First-principles data

Q: What does r2SCAN give for LaCoRh2Ga4 (space group R-3m) (remark: metallic, and in good metals electrons carry most of the heat)?
A: The ratio of bulk modulus to shear modulus is 2.11, the longitudinal elastic wave velocity (vl) is 4.71 km s⁻¹, the vt is 2.53 km s⁻¹, the mean acoustic wave velocity is 2.83 km s⁻¹, the Debye temperature TD is 328 K and the minimum lattice thermal conductivity is 0.83 W/m·K.

Q: What does mBJ give for GeSe2 (space group I-42d, no. 122)?
A: The average electron effective mass is 0.81 mₑ.